PtGaF$_6$ (P$\bar{1}$, triclinic); r2SCAN; electron effective mass m$_n$* (density of states): 8.2 m_0; effective density of states in the conduction band at 300 K: 5.9e+20 per cm³; splitting between the lowest CB and the next like-spin CB: 0.09 eV; hole effective mass: 20 m_0; DOS effective mass m*$_{DOS}$ (holes): 17 m_0; valence band effective density of states N$_v$ at 300 K: 1.7e+21 per cm³
C14H28Eu2N4O24 (P-1); r2SCAN+rVV10; electron effective mass m$_n$* (density of states): 21 m_0; effective density of states in the conduction band at 300 K: 2.4e+21 per cm³; splitting between the lowest CB and the next like-spin CB: 2.17 eV; DOS effective mass m*$_{DOS}$ (holes): 13 m_0; valence band effective density of states N$_v$ at 300 K: 1.2e+21 per cm³; energy separation to the next valence band of the same spin: 0.09 eV
C$_{17}$H$_{11}$NO (P$\bar{1}$, triclinic); r2SCAN+rVV10; electron effective mass m$_n$* (density of states): 2.4 m_0; effective density of states in the conduction band at 300 K: 9.6e+19 per cm³; energy of the next conduction band above the lowest one: 0.05 eV; hole effective mass: 7.8 m_0; DOS effective mass m*$_{DOS}$ (holes): 6.1 m_0; valence band effective density of states N$_v$ at 300 K: 3.8e+20 per cm³
SrSnS$_2$ (Pmc2$_1$, orthorhombic); r2SCAN+rVV10; electron effective mass m$_n$* (density of states): 0.24 m_0; effective density of states in the conduction band at 300 K: 3e+18 per cm³; energy of the next conduction band above the lowest one: 0.47 eV; hole effective mass: 0.37 m_0; DOS effective mass m*$_{DOS}$ (holes): 0.48 m_0; valence band effective density of states N$_v$ at 300 K: 8.3e+18 per cm³
C$_{20}$H$_{10}$F$_{10}$ (P$\bar{1}$, triclinic); r2SCAN+rVV10; electron effective mass m$_n$* (density of states): 9.5 m_0; effective density of states in the conduction band at 300 K: 7.4e+20 per cm³; energy of the next conduction band above the lowest one: 2.10 eV; hole effective mass: 2.5 m_0; DOS effective mass m*$_{DOS}$ (holes): 4.9 m_0; valence band effective density of states N$_v$ at 300 K: 2.7e+20 per cm³
CaCO3 (Ama2); r2SCAN; electron effective mass m$_n$* (density of states): 2.3 m_0; effective density of states in the conduction band at 300 K: 8.9e+19 per cm³; energy of the next conduction band above the lowest one: 0.37 eV; hole effective mass: 3.5 m_0; DOS effective mass m*$_{DOS}$ (holes): 7.0 m_0; valence band effective density of states N$_v$ at 300 K: 4.7e+20 per cm³
Cs2TlGaCl6 (Fm-3m); r2SCAN+rVV10; electron effective mass m$_n$* (density of states): 0.97 m_0; effective density of states in the conduction band at 300 K: 2.4e+19 per cm³; energy of the next conduction band above the lowest one: 2.78 eV; hole effective mass: 0.76 m_0; DOS effective mass m*$_{DOS}$ (holes): 2.6 m_0; valence band effective density of states N$_v$ at 300 K: 1.1e+20 per cm³
C$_{21}$H$_{21}$ClSn (R3, rhombohedral); r2SCAN+rVV10; electron effective mass m$_n$* (density of states): 6.6 m_0; effective density of states in the conduction band at 300 K: 4.3e+20 per cm³; energy of the next conduction band above the lowest one: 0.24 eV; hole effective mass: 5.2 m_0; DOS effective mass m*$_{DOS}$ (holes): 7.8 m_0; valence band effective density of states N$_v$ at 300 K: 5.4e+20 per cm³
Rb$_3$CuTe$_2$ (R$\bar{3}$c, rhombohedral); r2SCAN+rVV10; electron effective mass m$_n$* (density of states): 0.34 m_0; effective density of states in the conduction band at 300 K: 5e+18 per cm³; energy of the next conduction band above the lowest one: 0.79 eV; hole effective mass: 11 m_0; DOS effective mass m*$_{DOS}$ (holes): 15 m_0; valence band effective density of states N$_v$ at 300 K: 1.5e+21 per cm³
Sr$_3$Al$_2$O$_6$ (I4/mmm, tetragonal); r2SCAN; electron effective mass m$_n$* (density of states): 0.69 m_0; effective density of states in the conduction band at 300 K: 1.4e+19 per cm³; energy of the next conduction band above the lowest one: 1.66 eV; hole effective mass: 1.1 m_0; DOS effective mass m*$_{DOS}$ (holes): 2.2 m_0; valence band effective density of states N$_v$ at 300 K: 8.1e+19 per cm³
CaLuIO$_6$ (P$\bar{3}$1c, trigonal); r2SCAN; electron effective mass m$_n$* (density of states): 0.69 m_0; effective density of states in the conduction band at 300 K: 1.4e+19 per cm³; energy of the next conduction band above the lowest one: 0.40 eV; hole effective mass: 6.8 m_0; DOS effective mass m*$_{DOS}$ (holes): 10 m_0; valence band effective density of states N$_v$ at 300 K: 8.4e+20 per cm³
AlSnTaO$_6$ (P$\bar{3}$1c, trigonal); r2SCAN; electron effective mass m$_n$* (density of states): 1.1 m_0; effective density of states in the conduction band at 300 K: 2.9e+19 per cm³; energy of the next conduction band above the lowest one: 0.97 eV; hole effective mass: 2.0 m_0; DOS effective mass m*$_{DOS}$ (holes): 5.7 m_0; valence band effective density of states N$_v$ at 300 K: 3.4e+20 per cm³
NaTl$_2$ScCl$_6$ (P2$_1$/c, monoclinic); r2SCAN+rVV10; electron effective mass m$_n$* (density of states): 5.0 m_0; effective density of states in the conduction band at 300 K: 2.8e+20 per cm³; energy of the next conduction band above the lowest one: 0.00 eV; hole effective mass: 1.9 m_0; DOS effective mass m*$_{DOS}$ (holes): 3.1 m_0; valence band effective density of states N$_v$ at 300 K: 1.4e+20 per cm³
MgGa$_2$Te$_4$ (R$\bar{3}$m, rhombohedral); r2SCAN+rVV10; electron effective mass m$_n$* (density of states): 0.11 m_0; effective density of states in the conduction band at 300 K: 9.1e+17 per cm³; energy of the next conduction band above the lowest one: 0.61 eV; hole effective mass: 1.5 m_0; DOS effective mass m*$_{DOS}$ (holes): 5.4 m_0; valence band effective density of states N$_v$ at 300 K: 3.2e+20 per cm³
TiO(SeO4) (Pnma); r2SCAN; electron effective mass m$_n$* (density of states): 5.6 m_0; effective density of states in the conduction band at 300 K: 3.3e+20 per cm³; energy of the next conduction band above the lowest one: 0.00 eV; hole effective mass: 2.0 m_0; DOS effective mass m*$_{DOS}$ (holes): 6.4 m_0; valence band effective density of states N$_v$ at 300 K: 4.1e+20 per cm³
Cs2SrGeBr6 (Fm-3m); r2SCAN+rVV10; electron effective mass m$_n$* (density of states): 1.2 m_0; effective density of states in the conduction band at 300 K: 3.2e+19 per cm³; energy of the next conduction band above the lowest one: 0.45 eV; hole effective mass: 0.96 m_0; DOS effective mass m*$_{DOS}$ (holes): 2.3 m_0; valence band effective density of states N$_v$ at 300 K: 8.7e+19 per cm³
KHgF2 (Pm); r2SCAN; electron effective mass m$_n$* (density of states): 1.2 m_0; effective density of states in the conduction band at 300 K: 3.3e+19 per cm³; energy of the next conduction band above the lowest one: 1.85 eV; hole effective mass: 2.7 m_0; DOS effective mass m*$_{DOS}$ (holes): 7.0 m_0; valence band effective density of states N$_v$ at 300 K: 4.6e+20 per cm³
VIBr$_3$ (Pmn2$_1$, orthorhombic); r2SCAN+U+rVV10; electron effective mass m$_n$* (density of states): 4.3 m_0; effective density of states in the conduction band at 300 K: 2.2e+20 per cm³; splitting between the lowest CB and the next like-spin CB: 0.00 eV; energy distance to the bottom of the conduction band of opposite spin: 1.20 eV; hole effective mass: 5.1 m_0; DOS effective mass m*$_{DOS}$ (holes): 3.9 m_0
AlS (P63/mmc); r2SCAN+rVV10; electron effective mass m$_n$* (density of states): 1.2 m_0; effective density of states in the conduction band at 300 K: 3.4e+19 per cm³; energy of the next conduction band above the lowest one: 0.24 eV; hole effective mass: 0.76 m_0; DOS effective mass m*$_{DOS}$ (holes): 3.2 m_0; valence band effective density of states N$_v$ at 300 K: 1.4e+20 per cm³
K$_2$TlBO$_3$ (Pmmn, orthorhombic); r2SCAN; electron effective mass m$_n$* (density of states): 1.5 m_0; effective density of states in the conduction band at 300 K: 4.4e+19 per cm³; energy of the next conduction band above the lowest one: 0.00 eV; hole effective mass: 1.5 m_0; DOS effective mass m*$_{DOS}$ (holes): 4.3 m_0; valence band effective density of states N$_v$ at 300 K: 2.2e+20 per cm³
ordered Rb$_{1.5}$K$_{0.5}$O (C2/m, monoclinic); r2SCAN+rVV10; electron effective mass m$_n$* (density of states): 0.37 m_0; effective density of states in the conduction band at 300 K: 5.7e+18 per cm³; energy of the next conduction band above the lowest one: 1.22 eV; hole effective mass: 6.1 m_0; DOS effective mass m*$_{DOS}$ (holes): 13 m_0; valence band effective density of states N$_v$ at 300 K: 1.2e+21 per cm³
Tl$_2$Mn$_2$Cl$_7$ (C2/m, monoclinic); r2SCAN+U+rVV10; electron effective mass m$_n$* (density of states): 10 m_0; effective density of states in the conduction band at 300 K: 8.3e+20 per cm³; splitting between the lowest CB and the next like-spin CB: 2.89 eV; hole effective mass: 1.7 m_0; DOS effective mass m*$_{DOS}$ (holes): 1.7 m_0; valence band effective density of states N$_v$ at 300 K: 5.6e+19 per cm³
Ca$_3$Si$_2$O$_7$ (P2$_1$/c, monoclinic); r2SCAN; electron effective mass m$_n$* (density of states): 0.54 m_0; effective density of states in the conduction band at 300 K: 1e+19 per cm³; energy of the next conduction band above the lowest one: 0.96 eV; hole effective mass: 3.6 m_0; DOS effective mass m*$_{DOS}$ (holes): 3.8 m_0; valence band effective density of states N$_v$ at 300 K: 1.8e+20 per cm³
NH$_4$FeMo$_2$O$_8$ (Pnma, orthorhombic); r2SCAN+U; electron effective mass m$_n$* (density of states): 17 m_0; effective density of states in the conduction band at 300 K: 1.8e+21 per cm³; splitting between the lowest CB and the next like-spin CB: 0.00 eV; hole effective mass: 3.8 m_0; DOS effective mass m*$_{DOS}$ (holes): 7.1 m_0; valence band effective density of states N$_v$ at 300 K: 4.7e+20 per cm³
Cs$_2$AgPmCl$_6$ (Fm$\bar{3}$m, cubic); r2SCAN+rVV10; electron effective mass m$_n$* (density of states): 7.7 m_0; effective density of states in the conduction band at 300 K: 5.3e+20 per cm³; energy of the next conduction band above the lowest one: 0.00 eV; hole effective mass: 1.0 m_0; DOS effective mass m*$_{DOS}$ (holes): 8.5 m_0; valence band effective density of states N$_v$ at 300 K: 6.2e+20 per cm³
NaPbMnO$_4$ (Imma, orthorhombic); r2SCAN+U; electron effective mass m$_n$* (density of states): 0.42 m_0; effective density of states in the conduction band at 300 K: 6.9e+18 per cm³; splitting between the lowest CB and the next like-spin CB: 1.23 eV; hole effective mass: 2.2 m_0; DOS effective mass m*$_{DOS}$ (holes): 3.2 m_0; valence band effective density of states N$_v$ at 300 K: 1.4e+20 per cm³
Sr$_7$V$_4$Te$_{12}$O$_{41}$ (P$\bar{1}$, triclinic); r2SCAN; electron effective mass m$_n$* (density of states): 15 m_0; effective density of states in the conduction band at 300 K: 1.5e+21 per cm³; energy of the next conduction band above the lowest one: 0.37 eV; hole effective mass: 12 m_0; DOS effective mass m*$_{DOS}$ (holes): 7.4 m_0; valence band effective density of states N$_v$ at 300 K: 5.1e+20 per cm³
Co$_3$(SeO$_3$)$_3$·H$_2$O (P$\bar{1}$, triclinic); r2SCAN+U; electron effective mass m$_n$* (density of states): 19 m_0; effective density of states in the conduction band at 300 K: 2.1e+21 per cm³; splitting between the lowest CB and the next like-spin CB: 0.02 eV; hole effective mass: 20 m_0; DOS effective mass m*$_{DOS}$ (holes): 12 m_0; valence band effective density of states N$_v$ at 300 K: 1.1e+21 per cm³
KNpF$_8$ (P4/nmm, tetragonal); r2SCAN; electron effective mass m$_n$* (density of states): 37 m_0; effective density of states in the conduction band at 300 K: 5.8e+21 per cm³; energy of the next conduction band above the lowest one: 0.00 eV; hole effective mass: 9.2 m_0; DOS effective mass m*$_{DOS}$ (holes): 9.7 m_0; valence band effective density of states N$_v$ at 300 K: 7.5e+20 per cm³
TiMnPtAl (F$\bar{4}$3m, cubic); r2SCAN; electron effective mass m$_n$* (density of states): 2.2 m_0; effective density of states in the conduction band at 300 K: 8.2e+19 per cm³; energy of the next conduction band above the lowest one: 0.15 eV; hole effective mass: 0.66 m_0; DOS effective mass m*$_{DOS}$ (holes): 1.3 m_0; valence band effective density of states N$_v$ at 300 K: 3.6e+19 per cm³
C$_{14}$H$_{16}$N$_2$S (P$\bar{1}$, triclinic); r2SCAN+rVV10; electron effective mass m$_n$* (density of states): 8.7 m_0; effective density of states in the conduction band at 300 K: 6.5e+20 per cm³; energy of the next conduction band above the lowest one: 0.00 eV; hole effective mass: 6.6 m_0; DOS effective mass m*$_{DOS}$ (holes): 6.4 m_0; valence band effective density of states N$_v$ at 300 K: 4e+20 per cm³
NaRa4Bi3O12 (Im-3m); r2SCAN; electron effective mass m$_n$* (density of states): 0.30 m_0; effective density of states in the conduction band at 300 K: 4.2e+18 per cm³; energy of the next conduction band above the lowest one: 3.36 eV; hole effective mass: 2.9 m_0; DOS effective mass m*$_{DOS}$ (holes): 9.8 m_0; valence band effective density of states N$_v$ at 300 K: 7.7e+20 per cm³